According to GGA-PBEsol, δ-yttrium sulfide (P2_1/m, monoclinic) has a unit-cell volume of 690.9 Å³ and a number of formula units Z of 6.
At the r2SCAN+D3(BJ) level, Hg2O4Te (P2/c, monoclinic) shows a unit-cell volume of 262.6 Å³ and a number of atoms in the cell of 14.
According to PET-OMat-S (machine-learned potential), BaFe2P2 (I4/mmm, tetragonal) has a unit-cell volume of 181.0 Å³ and a number of formula units Z of 2.
At the r²SCAN level, Ga4TaNb3O16 (I-42m) shows a unit-cell volume of 582.1 Å³ and a number of atoms in the cell of 48.
At the r2SCAN+rVV10 level, CsInPo2 (C2/c, monoclinic) shows a unit-cell volume of 713.9 Å³ and a number of formula units Z of 4.
According to optB88-vdW, Cl2Cs (I4/mmm, tetragonal) has a unit-cell volume of 448.2 Å³ and a number of atoms in the cell of 12.
At the MACE-MPA-0 (machine-learned potential) level, O6SnSr2Ta (Fm-3m, cubic) shows a unit-cell volume (Z = 4) of 548.1 Å³.
At the HSE06 level, AsIn4PSb2 (I-4, tetragonal) shows a unit-cell volume of 492.8 Å³, a number of formula units Z of 2 and a volume per atom of 30.80 Å³.
According to r²SCAN, FLi7N2 (R-3m, rhombohedral) has a unit-cell volume (hexagonal axes, 60 atoms) of 513.0 Å³.
According to r²SCAN, Sr3RhZn3 (C2/m) has a unit-cell volume of 759.6 Å³ and a number of formula units Z of 4.
At the optB88-vdW level, potassium hexafluoroiridate(IV) (P-3m1, trigonal) shows a unit-cell volume (9 atoms) of 128.0 Å³ and a volume per atom of 14.22 Å³.
At the SevenNet-0 (machine-learned potential) level, OSe2Sr3 (P-3m1, trigonal) shows a unit-cell volume of 156.8 Å³ and a number of formula units Z of 1.
According to r²SCAN, Al3Co (Cmcm, orthorhombic) has a unit-cell volume of 218.1 Å³ and a number of atoms in the cell of 16.
According to r²SCAN, LaNi2SnN (Cmcm) has a unit-cell volume (20 atoms) of 327.0 Å³.
According to r²SCAN, As2BaIr2 (I4/mmm, tetragonal) has a unit-cell volume of 215.0 Å³ and a number of atoms in the cell of 10.
According to r2SCAN+rVV10, AgAl2CuTe4 (I-4, tetragonal) has a unit-cell volume (Z = 2) of 457.3 Å³.
At the HSE06 level, BaGa4O8Pb (Imm2, orthorhombic) shows a unit-cell volume of 418.6 Å³ and a number of formula units Z of 2.
At the GGA-PBEsol level, W3Mo2Si10 (C2/m) shows a unit-cell volume of 400.3 Å³ and a number of formula units Z of 2.
According to MS2, IrPt2 (I4/mmm, tetragonal) has a unit-cell volume (Z = 2) of 87.69 Å³.
According to SevenNet-0+D3(BJ) (machine-learned potential), SbNbN2Cl2 (R3m) has a unit-cell volume (hexagonal axes, 18 atoms) of 321.9 Å³.
According to GGA-PBE, cesium platinide (P6_3/mmc, hexagonal) has a unit-cell volume of 241.6 Å³ and a number of atoms in the cell of 6.
According to GGA-PBE, K2PtSi2 (P-3m1, trigonal) has a unit-cell volume (5 atoms) of 189.6 Å³.
At the r²SCAN level, Cu2K2Te5 (Cmcm, orthorhombic) shows a unit-cell volume of 1077 Å³ and a number of formula units Z of 4.
At the GGA-PBEsol level, BST50 (Pmm2, orthorhombic) shows a unit-cell volume (10 atoms) of 122.3 Å³.
At the r²SCAN level, B2Be2V2Zr (Cmmm, orthorhombic) shows a unit-cell volume of 151.1 Å³ and a number of atoms in the cell of 14.
At the PET-OMAD-S (machine-learned potential) level, antiferroelectric sodium cyanide (Pmmn, orthorhombic) shows a unit-cell volume (6 atoms) of 94.84 Å³ and a volume per atom of 15.81 Å³.
At the HSE06 level, GeHf2 (I4/mcm, tetragonal) shows a unit-cell volume (Z = 4) of 232.0 Å³ and a volume per atom of 19.34 Å³.
At the r2SCAN+SOC level, Ag2AuPd9 (P-3m1, trigonal) shows a unit-cell volume (Z = 1) of 185.4 Å³ and a volume per atom of 15.45 Å³.
At the LDA level, CdMgO2 (I-42d, tetragonal) shows a unit-cell volume of 217.0 Å³ and a number of atoms in the cell of 16.
According to GGA-PBEsol, MgSe2Zn (R-3m, rhombohedral) has a unit-cell volume (hexagonal axes, 12 atoms) of 231.8 Å³ and a volume per atom of 19.32 Å³.
At the r²SCAN level, germanium carbide (R3m, rhombohedral) shows a unit-cell volume (hexagonal axes) of 642.8 Å³ and a number of formula units Z of 27.
At the r²SCAN level, Cl3Cs2I3Th (P3, trigonal) shows a unit-cell volume (Z = 1) of 395.1 Å³ and a volume per atom of 43.90 Å³.